DFT results

* NbCoAl5 in P4/mmm: r²SCAN plasma frequency 4.90 eV, rms Fermi velocity 5.78 ×10⁵ m/s, resistivity times mean free path 12.7 ×10⁻¹⁶ Ω m², lowest plasma frequency 3.81 eV, highest plasma frequency 5.36 eV, resistivity times mean free path along best axis 10.5 ×10⁻¹⁶ Ω m²
* Cd3In2Cl8 in C2/m: r2SCAN+rVV10 elastic constant (C46) -0.9 GPa
* (C6H6O2)(C10H2N4) in P-1: r2SCAN+rVV10 energy above hull 347 meV/atom, cohesive energy 5.52 eV/atom, density 1.50 g/cm³
* InNiPdSn in P4mm, in the PdNiInBi lattice: rMS-RPBEl calculated band gap 0.00 eV